DFT results

calcium lead titanium oxide CaPb₇Ti₁₂O₃₂ (Cm) | HSE06+D3 | theoretical E_g 2.9 eV
Ba₂PCl(101̄4) [R3̄m] with a TiO₂(100) [P4₂/mnm] overlayer | r2SCAN+rVV10 with HSE06 band edges | VBM of TiO₂ relative to Ba₂PCl -1.98 eV | CBM of TiO₂ relative to Ba₂PCl -0.42 eV
magnesium molybdenum oxide Mg₂MoO₅ (C2/m) | DFT-r2SCAN | volume 14 Å³ per atom
O₆PuRbSb (Imma) | DFT-r2SCAN | E_form -2.1 eV per atom